Within DFT (r2SCAN), monoclinic RuSnS [P21/c] is found to have a Vzz(Sn) of 29.6 ×10²¹ V/m², a ηQ(Sn) of 0.25, a Vzz(Ru) of 3.62 ×10²¹ V/m², a ηQ(Ru) of 0.98, a modulus of the ruthenium nuclear quadrupole coupling e²Qq/h of 40.2 MHz and a maximum ruthenium nuclear quadrupole resonance (NQR) frequency of 10.7 MHz.
A Cu interstitial in orthorhombic Ag2O3 (silver(III) oxide) [Fdd2] (in equilibrium with the competing phases the host would decompose into) was studied in r²SCAN with HSE06 band edges, where its formation energy E_f of the defect with charge 0 for a Fermi level at the top of the valence band equals 1.47 eV.
Within r²SCAN+rVV10, tetragonal Bi2Ga2Ba [I4/mmm] is found to have an optical reflectivity R at 450 nm of 59 %, an optical reflectivity R at 550 nm of 55 %, an optical reflectivity R at 633 nm of 47 % and an optical reflectivity R at 650 nm of 45 %.
trigonal PdMnTeO6 [P-31c] was studied in r²SCAN+U, where its shear modulus of elasticity equals 63 GPa and its elastic modulus (E) equals 163 GPa.
tetragonal CuLaSi3 [I4mm] was studied in DFT (r2SCAN), where its D_calc equals 5.357 g/cm^3, its average nearest-neighbor distance ⟨dNN⟩ equals 2.573 angstrom, its lattice parameter a equals 4.366 angstrom, its lattice parameter c equals 9.324 angstrom and its average nearest-neighbor distance at the 5-coordinate Cu site equals 2.425 angstrom.
Within DFT (r2SCAN), orthorhombic Sn4Ir4Y3 [Immm] is found to have an orbital-resolved DOS at EF for Y 4d (eV⁻¹ per Y atom) of 0.55, an orbital-resolved DOS at EF for Ir 5d (eV⁻¹ per Ir atom) of 0.49, an orbital-resolved DOS at EF for Sn 5s (eV⁻¹ per Sn atom) of 0.026 and an orbital-resolved DOS at EF for Sn 5p (eV⁻¹ per Sn atom) of 0.39.
CuNbO3(110) [C2/m] deposited on Y2SiO5(10-1) [C2/c] was studied in r²SCAN+rVV10, where its separation work equals 1.37 J/m2, its shortest interatomic distance across the interface equals 1.92 angstrom and its interface dipole potential step ΔV equals 0.99 eV.
Within DFT (r2SCAN), orthorhombic Co3Fe3Ge2 [Pmmm] is found to have a μ_Ge of -0.05 Bohr magnetons.
Within DFT (r2SCAN), LiCa4F10 [C2/m] is found to have an E_above_hull of 34 meV/atom, an energy of cohesion of 5.03 eV per atom and a D_calc of 3.12 g/cm^3.
Within r²SCAN+rVV10, tetragonal ordered In0.75Ga0.25Sb [I-42m] is found to have a volume per atom of 33 Å³/atom.
orthorhombic PtMnSi [Pnma] was studied in DFT (r2SCAN), where its volume per atom equals 14 Å³/atom.
Within DFT (r2SCAN), BaGa4 [I4/mmm] is found to have an interband imaginary permittivity ε″ at 3 eV of 19 and an interband imaginary permittivity ε″ at 5 eV of 5.4.
monoclinic MnLi2Cl6 [P21/c] was studied in r²SCAN+U, where its conduction-band effective mass equals 7.10 m_0.
Within DFT (r2SCAN), hexagonal IrCo [P-6m2] is found to have an incompressibility of 287 GPa.
Within DFT (PBEsol), Ag2PdSn [P21/m] is found to have a DOS within ~0.2 eV of EF of 0.352 states/eV per atom.
Within DFT (r2SCAN), orthorhombic IrNbSi [Pnma] (remark: metallic, and in good metals electrons carry most of the heat) is found to have a Pugh ratio (K/G) of 1.96, a longitudinal speed of sound of 6.13 km s⁻¹, a transverse elastic wave velocity vt of 3.38 km s⁻¹, an average speed of sound of 3.77 km s⁻¹, a Debye temperature of 457 K and a minimum phonon thermal conductivity of 1.2 W/(m K).
Within r²SCAN+rVV10, the 237Np Mössbauer spectrum of monoclinic NpPb2Na3Se6 [C2/m] is found to have a neptunium isomer shift referenced to NpAl2 of -8 mm/s.
Within DFT (r2SCAN), Li2GaBO4 [I-4] is found to have a Vzz(Ga) of -0.53 ×10²¹ V/m², a ηQ(Ga) of 0.00, a modulus of the gallium nuclear quadrupole coupling e²Qq/h of 2.19 MHz, a maximum gallium nuclear quadrupole resonance (NQR) frequency of 1.10 MHz, a Vzz(B) of 0.025 ×10²¹ V/m² and a ηQ(B) of 0.00.
Within DFT (r2SCAN), rhombohedral Ag3Pt8Y [R3m] is found to have a DOS(EF) of 0.56 per eV per atom.
tetragonal Be2Cu3O5 [P42/mmc] was studied in hybrid DFT (HSE06), where its volume per atom equals 9 Å³/atom.
Within DFT (r2SCAN), orthorhombic Al2Cu3Ca [Cmmm] is found to have a ratio of absorption cross-section to particle volume for a small sphere suspended in water at wavelengths of 400 to 700 nm of 25 μm²/μm³ and a ratio of absorption cross-section to particle volume for a small sphere suspended in water at wavelengths of 700 to 1350 nm of 4.3 μm²/μm³.
MgRuIrSi [F-43m] was studied in DFT (r2SCAN), where its ⟨q_Bader⟩(Mg) equals 1.62 e, its ⟨q_Bader⟩(Ru) equals -0.79 e, its ⟨q_Bader⟩(Ir) equals -1.58 e and its ⟨q_Bader⟩(Si) equals 0.75 e.
Within DFT (r2SCAN), tetragonal AlCrV [I4mm] is found to have an electron DOS effective mass of 1.4 m_0, an effective conduction band density of states (300 K) of 4e+19 cm⁻³, an energy distance to the next-lowest conduction band with the same spin orientation of 0.88 eV, a spin splitting between the conduction band edges of 0.07 eV, a hole eff. mass of 2.0 m_0 and an effective hole mass for density of states calculations of 4.6 m_0.
C10H3Br2Cl2IN2 [P1] (at 1 GPa) was studied in rVV10, where its conduction-band effective mass equals 3.66 m_0.
Within DFT (r2SCAN), Na3BiMg2O6 [C2/m] is found to have an electron Fröhlich coupling constant of 1.80, a polaronic binding energy of a conduction electron of 125 meV, an electron-polaron mass m_pol of 0.68 m_0 and a mean polar LO phonon energy of 68 meV.
tetragonal Zr3PbO8 [I-42m] (at a temperature of 300 K) was studied in DFT (r2SCAN), where its κL ∥ a (within one 100 nm grain) equals 2.2 W/(m K), its b-axis lattice thermal conductivity of a single 100 nm grain equals 2.2 W/(m K) and its lattice contribution to the thermal conductivity along c within one grain of size 100 nm equals 1.6 W/(m K).
ZnO(000-1) covered by MoIr was studied in r²SCAN with HSE06 band edges (remark: this method failed its lab check), where its ΦBn equals 0.28 eV and its ΦBp equals 2.22 eV.
Pb4SeTe3 [Cmmm] was studied in hybrid DFT (HSE06) (remark: without LO-TO splitting), where its highest optical phonon frequency at Γ equals 115 cm-1.
Within r²SCAN+SOC, CB electrons in hexagonal Al(IO3)3 (aluminum iodate) [P63] is found to have a maximum S²σ/τ at 300 K of 5.4 ×10¹⁰ W/(m K² s), a maximum S²σ/τ at 600 K of 8.3 ×10¹⁰ W/(m K² s) and a maximum S²σ/τ at 900 K of 9.5 ×10¹⁰ W/(m K² s).
Within DFT (r2SCAN), tetragonal Pd3RhBa2Sb4 [P-4m2] is found to have a DOS at EF with SOC of 0.56 per eV per atom.
Within DFT (r2SCAN), monoclinic SmNbO4 (samarium niobate) [C2/c] is found to have a highest polar longitudinal optical phonon frequency of 839 cm-1.
Within r²SCAN+U, CdIn2UCl8 [P2/m] is found to have an effective electron mass at 19° to the [10−1] direction of 40 m_0.